At the r2SCAN+rVV10 with HSE06 band edges level, SmSF(001) deposited on hexagonal Si₃N₄(101̄0) (remark: 4f levels left out) shows a valence-band edge of SmSF above that of Si₃N₄ of 1.06 eV and a conduction-band edge of SmSF above that of Si₃N₄ of -2.70 eV. At the WC level, Ge_B in LiBaBO₃ (space group No. 14) (site fraction 1/8) shows a calculated largest gap near E_F of 2.283 eV and a calculated E_gap (HOMO-LUMO) of 0.706 eV. At the r2SCAN+rVV10 level, Fr4CmO4 (space group C2/m) shows an electron effective mass along a direction 18° from the reciprocal axis c* of 4.9 mₑ, a m_e* along b of 9.8 mₑ and an electron effective mass along a direction 18° from [100] of 28 mₑ. According to r2SCAN+rVV10, Sb(0001) on CaF2(111) (fluorite structure) (remark: this method failed a lab check: a work of adhesion's change between two substrates) has a work of interfacial separation per unit area of 0.20 J/m², a metal–substrate work of adhesion W_a (not exceeding 2σ_metal) of 0.20 J/m² and a Young's contact angle of 109 °. At the r2SCAN+rVV10 level, the (0001) face of platinum sesquisulfide (space group No. 166) (terminated by S over Pt, S and S) shows a change in distance of the outermost S atoms from the slab midplane on relaxation of 0.04 angstrom. According to r2SCAN, the (1 1 0) face of YThSi₂ (space group No. 51) has an E_surf of 1.13 J/m². According to PBEsol, Ca₃Cd₂P₄ (space group No. 12) has a Voigt–Reuss–Hill shear modulus of 33.26 GPa, a Hill Young's modulus E_H of 83.70 GPa, a ν_VRH of 0.258, a polycrystalline longitudinal sound velocity of 5.035 km/s, a v_t (polycrystal) of 2.875 km/s and a Debye temperature from elastic constants of 342.1 K. At the r2SCAN level, ScMg₂Pd₂ (space group No. 12) shows a L* value of 80, a redness (a*) of 2, a colour coordinate b* of 11 and a C* (CIELAB color) of 11. According to HSE06, AlGa₂PAs₂ (space group No. 119) (+3% [100] uniaxial strain) has a calculated E_g (direct) of 1.936 eV. According to r2SCAN+rVV10 with HSE06 band edges, ZrO₂(110) (polar orthorhombic hafnia type) with a Nb(110) overlayer has an E_c − E_F at the interface of 1.48 eV. At the r2SCAN level, SrMg₂Ag₄ (space group No. 139) shows a magnitude of C_Q(Mg) of 0.199 MHz, a highest ν_NQR(Mg) of 0.060 MHz, an Ag-site V_zz of 6.11 ×10²¹ V/m² and an Ag-site field-gradient asymmetry parameter of 0.79. According to r2SCAN, SrMg₂AuGa (space group No. 107) has a ΔH_f of -0.51 eV per atom.